First-principles data

| Compound | Method | Remark | Result |
|---|---|---|---|
| Ca4P2O(001) (I4/mmm) contacted by Ni3S2(10-11) (R32) | r2SCAN+rVV10 with HSE06 band edges | this method failed a lab check: a barrier's change between two metals on one substrate | electron barrier height 1.31 eV; hole barrier height 0.72 eV |
| SiGe(110)/Cr3Ga interface | r2SCAN with HSE06 band edges | this method failed its lab check | electron barrier height 0.47 eV; hole barrier height 0.56 eV |
| ZnO(000-1)/PdSn interface | r2SCAN with HSE06 band edges | this method failed its lab check | electron barrier height 0.34 eV; hole barrier height 2.16 eV |
| Cu(001) coating on BP(110) (zinc blende structure) | r2SCAN+rVV10 with HSE06 band edges | - | electron barrier height 1.31 eV |
| Cr(110) coating on BN(110) (zinc blende structure) | r2SCAN+rVV10 with HSE06 band edges | - | electron barrier height 2.85 eV |
| GaN(000-1)/ZrOs interface | r2SCAN with HSE06 band edges | this method failed its lab check | electron barrier height 1.03 eV; hole barrier height 2.12 eV |
| Si(100)/GdSi2 interface, with Sc segregated at the interface | r2SCAN with HSE06 band edges | this method failed its lab check; 4f levels left out | electron barrier height 0.38 eV; hole barrier height 0.74 eV |
| ScGe on CdSe(10-10) | r2SCAN with HSE06 band edges | this method failed its lab check | electron barrier height -0.32 eV; hole barrier height 1.73 eV |
| Fe on AlGaAs2(110) | r2SCAN with HSE06 band edges | this method failed a lab check: a barrier's change between two contacts on one III–V crystal; this method failed a lab check: a barrier's change between two nitrides or other such compounds on Si or Ge | electron barrier height 0.633 eV; hole barrier height 1.11 eV |
| Si(100)/CaSi interface, with P segregated at the interface | r2SCAN with HSE06 band edges | this method failed its lab check | electron barrier height 0.26 eV; hole barrier height 0.86 eV |
| Si(111)/TiSi interface, with Ca segregated at the interface | r2SCAN with HSE06 band edges | this method failed its lab check | electron barrier height 0.46 eV; hole barrier height 0.66 eV |
| Al2O3(0001) (R-3c) contacted by NdGa2(0001) (P6/mmm) | r2SCAN+rVV10 with HSE06 band edges | this method failed a lab check: a barrier's change between two metals on one substrate; 4f levels left out | electron barrier height 2.60 eV; hole barrier height 5.59 eV |
| amorphous Ho0.9Ca0.1O1.45 on GaN | r2SCAN with hybrid band edges | a learned potential made the glass; this method failed a lab check: barrier for electrons; 4f levels left out | conduction band offset (Ho0.9Ca0.1O1.45 relative to GaN) 1.391 eV |
| Cu(111) on CaTiO3(001) (orthorhombic perovskite structure) | r2SCAN+rVV10 with HSE06 band edges | - | electron barrier height 0.29 eV |
| FeF2(001) (P42/mnm) contacted by YSi2(001) (I41/amd) | r2SCAN+rVV10 with HSE06 band edges | this method failed a lab check: a barrier's change between two metals on one substrate | electron barrier height 2.08 eV; hole barrier height 1.63 eV |
| Cr(100)/ML α-In2Se3 (tetrahedral In down) contact | r2SCAN+rVV10 with HSE06 band edges | the sheet didn't stay whole; this method failed a lab check: a barrier's change between two contacts, against spectra | electron barrier height 0.286 eV; hole barrier height 1.25 eV |